BaAg₂AlSe₄ (I4̄2m, no. 121)
functional: r2SCAN+SOC
volume of the unit cell (Z = 2): 416.7 Å³
volume per atom: 26.04 Å³